Calculated properties

IrPd$_3$In$_4$ (P4/mmm) by DFT (r2SCAN) -> ħω_p 6.10 eV, Fermi-surface rms average of v$_F$ 9.19 ×10⁵ m/s, ρ$_{0λ}$ product 12.8 ×10⁻¹⁶ Ω m², smallest principal plasma frequency 5.88 eV, maximum Drude plasma frequency 6.53 eV, resistivity scaling figure of merit ρλ for the best axis 12.6 ×10⁻¹⁶ Ω m²
Ca$_2$ZrRh$_4$As$_3$ (P-4m2) by DFT (r2SCAN) -> ħω_p 2.61 eV, Fermi-surface rms average of v$_F$ 3.39 ×10⁵ m/s, ρ$_{0λ}$ product 25.3 ×10⁻¹⁶ Ω m², smallest principal plasma frequency 2.32 eV, maximum Drude plasma frequency 2.74 eV, resistivity scaling figure of merit ρλ for the best axis 23.3 ×10⁻¹⁶ Ω m²
CuAu5Al (Cmcm) by DFT (r2SCAN) -> ħω_p 5.28 eV, Fermi-surface rms average of v$_F$ 8.59 ×10⁵ m/s, ρ$_{0λ}$ product 16.1 ×10⁻¹⁶ Ω m², smallest principal plasma frequency 4.87 eV, maximum Drude plasma frequency 5.74 eV, resistivity scaling figure of merit ρλ for the best axis 14.1 ×10⁻¹⁶ Ω m²
Ta$_3$Nb$_2$In (C2/m) by DFT (r2SCAN) -> ħω_p 2.42 eV, Fermi-surface rms average of v$_F$ 2.23 ×10⁵ m/s, ρ$_{0λ}$ product 20.5 ×10⁻¹⁶ Ω m², smallest principal plasma frequency 2.37 eV, maximum Drude plasma frequency 2.49 eV, resistivity scaling figure of merit ρλ for the best axis 19.2 ×10⁻¹⁶ Ω m²
BaIrIn (P21/c) by DFT (r2SCAN) -> ħω_p 2.32 eV, Fermi-surface rms average of v$_F$ 3.70 ×10⁵ m/s, ρ$_{0λ}$ product 36.6 ×10⁻¹⁶ Ω m², smallest principal plasma frequency 1.68 eV, maximum Drude plasma frequency 2.94 eV, resistivity scaling figure of merit ρλ for the best axis 23.2 ×10⁻¹⁶ Ω m²
Ba$_7$RhAu$_4$ (Cm) by DFT (r2SCAN) -> ħω_p 1.91 eV, Fermi-surface rms average of v$_F$ 2.80 ×10⁵ m/s, ρ$_{0λ}$ product 40.6 ×10⁻¹⁶ Ω m², smallest principal plasma frequency 1.77 eV, maximum Drude plasma frequency 2.14 eV, resistivity scaling figure of merit ρλ for the best axis 33.7 ×10⁻¹⁶ Ω m²
Ba3SrNi2 (C2/m) by r2SCAN+rVV10 -> ħω_p 1.38 eV, Fermi-surface rms average of v$_F$ 2.18 ×10⁵ m/s, ρ$_{0λ}$ product 62.6 ×10⁻¹⁶ Ω m², smallest principal plasma frequency 1.13 eV, maximum Drude plasma frequency 1.52 eV, resistivity scaling figure of merit ρλ for the best axis 47.7 ×10⁻¹⁶ Ω m²
Mo4Al3 (I4/mmm) by DFT (r2SCAN) -> ħω_p 3.34 eV, Fermi-surface rms average of v$_F$ 3.66 ×10⁵ m/s, ρ$_{0λ}$ product 20.2 ×10⁻¹⁶ Ω m², smallest principal plasma frequency 1.98 eV, maximum Drude plasma frequency 3.85 eV, resistivity scaling figure of merit ρλ for the best axis 15.6 ×10⁻¹⁶ Ω m²
Ni7PdSi8 (P-1) by DFT (r2SCAN) -> ħω_p 4.67 eV, Fermi-surface rms average of v$_F$ 6.36 ×10⁵ m/s, ρ$_{0λ}$ product 15.2 ×10⁻¹⁶ Ω m², smallest principal plasma frequency 4.29 eV, maximum Drude plasma frequency 4.85 eV, resistivity scaling figure of merit ρλ for the best axis 13.8 ×10⁻¹⁶ Ω m²
Mn4GaSiC2 (P-6m2) by DFT (r2SCAN) -> ħω_p 2.88 eV, Fermi-surface rms average of v$_F$ 2.82 ×10⁵ m/s, ρ$_{0λ}$ product 18.6 ×10⁻¹⁶ Ω m², smallest principal plasma frequency 2.25 eV, maximum Drude plasma frequency 3.15 eV, resistivity scaling figure of merit ρλ for the best axis 15.7 ×10⁻¹⁶ Ω m²
Sc3AgN (P4/mbm) by DFT (r2SCAN) -> ħω_p 1.70 eV, Fermi-surface rms average of v$_F$ 1.58 ×10⁵ m/s, ρ$_{0λ}$ product 32.2 ×10⁻¹⁶ Ω m², smallest principal plasma frequency 1.61 eV, maximum Drude plasma frequency 1.87 eV, resistivity scaling figure of merit ρλ for the best axis 28.5 ×10⁻¹⁶ Ω m²
Ho$_2$Ni$_2$In (Cmmm) by DFT (r2SCAN) -> ħω_p 4.49 eV, Fermi-surface rms average of v$_F$ 5.54 ×10⁵ m/s, ρ$_{0λ}$ product 14.2 ×10⁻¹⁶ Ω m², smallest principal plasma frequency 2.83 eV, maximum Drude plasma frequency 5.33 eV, resistivity scaling figure of merit ρλ for the best axis 10.1 ×10⁻¹⁶ Ω m²
LaNiRh$_2$B (P4/mmm) by DFT (r2SCAN) -> ħω_p 2.89 eV, Fermi-surface rms average of v$_F$ 5.97 ×10⁵ m/s, ρ$_{0λ}$ product 39.1 ×10⁻¹⁶ Ω m², smallest principal plasma frequency 2.26 eV, maximum Drude plasma frequency 3.15 eV, resistivity scaling figure of merit ρλ for the best axis 33.4 ×10⁻¹⁶ Ω m²
Mg3Zr12Zn (P4/mmm) by DFT (r2SCAN) -> ħω_p 2.36 eV, Fermi-surface rms average of v$_F$ 2.33 ×10⁵ m/s, ρ$_{0λ}$ product 23.0 ×10⁻¹⁶ Ω m², smallest principal plasma frequency 2.36 eV, maximum Drude plasma frequency 2.37 eV, resistivity scaling figure of merit ρλ for the best axis 22.0 ×10⁻¹⁶ Ω m²
Er5Si4 (P21/c) by DFT (r2SCAN) -> ħω_p 1.61 eV, Fermi-surface rms average of v$_F$ 2.37 ×10⁵ m/s, ρ$_{0λ}$ product 48.8 ×10⁻¹⁶ Ω m², smallest principal plasma frequency 0.83 eV, maximum Drude plasma frequency 1.89 eV, resistivity scaling figure of merit ρλ for the best axis 35.0 ×10⁻¹⁶ Ω m²
BaNi$_3$As$_2$ (C2/m) by DFT (r2SCAN) -> ħω_p 2.82 eV, Fermi-surface rms average of v$_F$ 2.58 ×10⁵ m/s, ρ$_{0λ}$ product 17.4 ×10⁻¹⁶ Ω m², smallest principal plasma frequency 1.70 eV, maximum Drude plasma frequency 3.70 eV, resistivity scaling figure of merit ρλ for the best axis 11.2 ×10⁻¹⁶ Ω m²
Mg$_4$Ag$_3$Ga$_4$ (C2/m) by DFT (r2SCAN) -> ħω_p 6.28 eV, Fermi-surface rms average of v$_F$ 9.78 ×10⁵ m/s, ρ$_{0λ}$ product 13.2 ×10⁻¹⁶ Ω m², smallest principal plasma frequency 4.06 eV, maximum Drude plasma frequency 7.65 eV, resistivity scaling figure of merit ρλ for the best axis 9.42 ×10⁻¹⁶ Ω m²
YMgPt$_2$Ge$_2$ (P-3m1) by DFT (r2SCAN) -> ħω_p 5.47 eV, Fermi-surface rms average of v$_F$ 7.43 ×10⁵ m/s, ρ$_{0λ}$ product 12.7 ×10⁻¹⁶ Ω m², smallest principal plasma frequency 4.11 eV, maximum Drude plasma frequency 6.04 eV, resistivity scaling figure of merit ρλ for the best axis 10.8 ×10⁻¹⁶ Ω m²
Pd$_{12}$Pt$_3$Ag (P4/mmm) by DFT (r2SCAN) -> ħω_p 4.95 eV, Fermi-surface rms average of v$_F$ 3.27 ×10⁵ m/s, ρ$_{0λ}$ product 8.75 ×10⁻¹⁶ Ω m², smallest principal plasma frequency 4.39 eV, maximum Drude plasma frequency 5.21 eV, resistivity scaling figure of merit ρλ for the best axis 7.82 ×10⁻¹⁶ Ω m²
Ca2PuIr2 (Immm) by DFT (r2SCAN) -> ħω_p 2.80 eV, Fermi-surface rms average of v$_F$ 3.88 ×10⁵ m/s, ρ$_{0λ}$ product 27.6 ×10⁻¹⁶ Ω m², smallest principal plasma frequency 1.33 eV, maximum Drude plasma frequency 3.45 eV, resistivity scaling figure of merit ρλ for the best axis 17.5 ×10⁻¹⁶ Ω m²
BaAlSn2 (Cmcm) by DFT (r2SCAN) -> ħω_p 4.52 eV, Fermi-surface rms average of v$_F$ 8.02 ×10⁵ m/s, ρ$_{0λ}$ product 22.6 ×10⁻¹⁶ Ω m², smallest principal plasma frequency 1.17 eV, maximum Drude plasma frequency 5.85 eV, resistivity scaling figure of merit ρλ for the best axis 13.3 ×10⁻¹⁶ Ω m²
Co$_3$Ni$_2$Pd (C2/m) by DFT (r2SCAN) -> ħω_p 5.65 eV, Fermi-surface rms average of v$_F$ 4.18 ×10⁵ m/s, ρ$_{0λ}$ product 9.51 ×10⁻¹⁶ Ω m², smallest principal plasma frequency 5.45 eV, maximum Drude plasma frequency 5.90 eV, resistivity scaling figure of merit ρλ for the best axis 8.59 ×10⁻¹⁶ Ω m²
NbSi (P2$_1$2$_1$2$_1$) by DFT (r2SCAN) -> ħω_p 2.17 eV, Fermi-surface rms average of v$_F$ 2.79 ×10⁵ m/s, ρ$_{0λ}$ product 30.5 ×10⁻¹⁶ Ω m², smallest principal plasma frequency 1.76 eV, maximum Drude plasma frequency 2.45 eV, resistivity scaling figure of merit ρλ for the best axis 25.3 ×10⁻¹⁶ Ω m²
Cu13Ge3MoS16 (P-43n) by DFT (r2SCAN) -> ħω_p 1.34 eV, Fermi-surface rms average of v$_F$ 1.99 ×10⁵ m/s, ρ$_{0λ}$ product 58.0 ×10⁻¹⁶ Ω m²
MgCuAgZn (F-43m) by DFT (r2SCAN) -> ħω_p 8.92 eV, Fermi-surface rms average of v$_F$ 13.4 ×10⁵ m/s, ρ$_{0λ}$ product 8.37 ×10⁻¹⁶ Ω m²
Ba5PtN (C2/c) by DFT (r2SCAN) -> ħω_p 1.23 eV, Fermi-surface rms average of v$_F$ 2.40 ×10⁵ m/s, ρ$_{0λ}$ product 82.0 ×10⁻¹⁶ Ω m², smallest principal plasma frequency 1.06 eV, maximum Drude plasma frequency 1.37 eV, resistivity scaling figure of merit ρλ for the best axis 68.9 ×10⁻¹⁶ Ω m²
CoPt$_3$ (P4/mmm) by DFT (r2SCAN) -> ħω_p 7.16 eV, Fermi-surface rms average of v$_F$ 6.11 ×10⁵ m/s, ρ$_{0λ}$ product 6.55 ×10⁻¹⁶ Ω m², smallest principal plasma frequency 5.79 eV, maximum Drude plasma frequency 7.75 eV, resistivity scaling figure of merit ρλ for the best axis 5.64 ×10⁻¹⁶ Ω m²
Pd$_{15}$Sn$_4$Bi (P4/mmm) by DFT (r2SCAN) -> ħω_p 2.28 eV, Fermi-surface rms average of v$_F$ 4.27 ×10⁵ m/s, ρ$_{0λ}$ product 42.4 ×10⁻¹⁶ Ω m², smallest principal plasma frequency 1.88 eV, maximum Drude plasma frequency 2.46 eV, resistivity scaling figure of merit ρλ for the best axis 36.2 ×10⁻¹⁶ Ω m²
CaSc2Zn6 (P6/mmm) by DFT (r2SCAN) -> ħω_p 4.36 eV, Fermi-surface rms average of v$_F$ 5.04 ×10⁵ m/s, ρ$_{0λ}$ product 14.5 ×10⁻¹⁶ Ω m², smallest principal plasma frequency 3.01 eV, maximum Drude plasma frequency 6.23 eV, resistivity scaling figure of merit ρλ for the best axis 8.01 ×10⁻¹⁶ Ω m²
YAuAl (P-6m2) by DFT (r2SCAN) -> ħω_p 3.77 eV, Fermi-surface rms average of v$_F$ 5.81 ×10⁵ m/s, ρ$_{0λ}$ product 21.4 ×10⁻¹⁶ Ω m², smallest principal plasma frequency 3.61 eV, maximum Drude plasma frequency 4.08 eV, resistivity scaling figure of merit ρλ for the best axis 17.1 ×10⁻¹⁶ Ω m²
CaY$_2$ZrAs$_4$ (P2/m) by DFT (r2SCAN) -> ħω_p 1.99 eV, Fermi-surface rms average of v$_F$ 5.40 ×10⁵ m/s, ρ$_{0λ}$ product 70.2 ×10⁻¹⁶ Ω m², smallest principal plasma frequency 1.92 eV, maximum Drude plasma frequency 2.04 eV, resistivity scaling figure of merit ρλ for the best axis 67.3 ×10⁻¹⁶ Ω m²
IrAu2Sn4 (C2/m) by DFT (r2SCAN) -> ħω_p 4.99 eV, Fermi-surface rms average of v$_F$ 7.67 ×10⁵ m/s, ρ$_{0λ}$ product 16.0 ×10⁻¹⁶ Ω m², smallest principal plasma frequency 3.86 eV, maximum Drude plasma frequency 6.24 eV, resistivity scaling figure of merit ρλ for the best axis 11.0 ×10⁻¹⁶ Ω m²